{"formula": "CuC5", "sg": "Cmcm", "xc": "r2SCAN+rVV10", "unit cell volume [Å³]": 235.9, "number of formula units Z": 4}
{"formula": "rhombohedral Cr1 O2 Pt1", "sg": "R-3m, no. 166", "xc": "r2SCAN+U", "unit cell volume (hexagonal axes) [Å³]": 133.9, "number of atoms in the cell": 12}
{"formula": "orthorhombic Ge3 O8 Zr1", "sg": "C222, no. 21", "xc": "DFT (PBE)", "unit cell volume (24 atoms) [Å³]": 288.9}
{"formula": "orthorhombic As1 Ga2 In4 Sb5", "sg": "Pmm2, no. 25", "xc": "DFT (r2SCAN)", "cell volume V (Z = 1) [Å³]": 382.8}